{"compound": "trigonal La3Zn2Ag intermetallic", "space_group": "P-3m1", "method": "PBEsol", "unit-cell volume [Å³]": 153.9, "number of formula units Z": 1}
{"compound": "zincblende GaP", "method": "PBEsol", "unit-cell volume [Å³]": 160.8, "number of atoms in the cell": 8}
{"compound": "Li2Pt4BiAsO8", "space_group": "P4mm", "method": "PBE", "unit-cell volume [Å³]": 210.8, "number of atoms in the cell": 16}
{"compound": "rhombohedral Cd4HgS3Te2", "space_group": "R3m", "method": "HISS", "unit-cell volume (hexagonal axes) [Å³]": 862.1, "number of formula units Z": 3}
{"compound": "tetragonal cerium manganese nickel germanide CeMnNiGe2", "space_group": "I-4m2", "method": "r2SCAN", "remark": "doubtful", "unit-cell volume (Z = 2) [Å³]": 176.6}
{"compound": "tetragonal hafnium manganese phosphide HfMn2P", "space_group": "I41/amd", "method": "PBE", "unit-cell volume (32 atoms) [Å³]": 424.3}
{"compound": "MoAlO2", "space_group": "R-3m", "method": "PET-MAD-S 1.6 (machine-learned potential)", "unit-cell volume (hexagonal axes) [Å³]": 133.5, "number of atoms in the cell": 12}
{"compound": "CaAl2Si2-type As2BaMg2", "method": "HSE06", "unit-cell volume [Å³]": 134.9, "number of formula units Z": 1, "volume per atom [Å³]": 26.99}
{"compound": "orthorhombic potassium vanadium chloride KVCl6", "space_group": "Imm2", "method": "SevenNet-0 (machine-learned potential)", "unit-cell volume [Å³]": 492.2, "number of atoms in the cell": 16}
{"compound": "CdGeSe2", "space_group": "R3m", "method": "rev-vdW-DF2", "unit-cell volume (hexagonal axes) [Å³]": 336.5, "number of formula units Z": 3, "volume per atom [Å³]": 28.05}
{"compound": "NbAsP", "space_group": "Cm", "method": "PBEsol", "unit-cell volume [Å³]": 399.7, "number of atoms in the cell": 24, "volume per atom [Å³]": 16.66}
{"compound": "monoclinic BiGeO7Ru", "space_group": "Cc", "method": "r2SCAN+rVV10", "unit-cell volume (Z = 4) [Å³]": 438.0}
{"compound": "NiAs-type AlAs", "space_group": "P63/mmc", "method": "optB88-vdW", "unit-cell volume [Å³]": 76.77, "number of atoms in the cell": 4, "volume per atom [Å³]": 19.19}
{"compound": "tetragonal Cs2SrZnBi2 intermetallic", "space_group": "P-4m2", "method": "SevenNet-l3i5 (machine-learned potential)", "unit-cell volume (6 atoms) [Å³]": 262.7, "volume per atom [Å³]": 43.78}
{"compound": "ScMoBr6", "space_group": "Pmma", "method": "r2SCAN+U", "unit-cell volume (16 atoms) [Å³]": 533.1}
{"compound": "monoclinic O8SiSn3", "space_group": "C2/m", "method": "rigid-ion Morse (force field)", "unit-cell volume [Å³]": 263.8, "number of formula units Z": 2}
{"compound": "tetragonal PbSSeSr", "space_group": "P4/mmm", "method": "MS0", "unit-cell volume [Å³]": 114.9, "number of formula units Z": 1}
{"compound": "tetragonal yttrium indium aluminum nitride YIn2AlN4", "space_group": "I-4", "method": "LDA", "unit-cell volume (Z = 2) [Å³]": 226.1, "volume per atom [Å³]": 14.13}
{"compound": "orthorhombic CGe2Se6", "space_group": "C222", "method": "PBE", "unit-cell volume [Å³]": 565.0, "number of formula units Z": 2, "volume per atom [Å³]": 31.39}
{"compound": "tetragonal O4PPr", "space_group": "I41/amd", "method": "r2SCAN", "unit-cell volume [Å³]": 321.6, "number of formula units Z": 4}
{"compound": "LiAu3", "space_group": "Pm-3m", "method": "PET-OMat-S (machine-learned potential)", "unit-cell volume [Å³]": 66.80, "number of formula units Z": 1}
{"compound": "orthorhombic Bi4SbSc5", "space_group": "Immm", "method": "r2SCAN+rVV10", "unit-cell volume [Å³]": 528.8, "number of atoms in the cell": 20}
{"compound": "orthorhombic MnPdPtNi intermetallic", "space_group": "Pmmm", "method": "AM05", "unit-cell volume [Å³]": 52.63, "number of atoms in the cell": 4, "volume per atom [Å³]": 13.16}
{"compound": "tetragonal sodium indium gallium sulfide Na2InGaS4", "space_group": "I-42m", "method": "TPSSh", "unit-cell volume [Å³]": 403.3, "number of formula units Z": 2}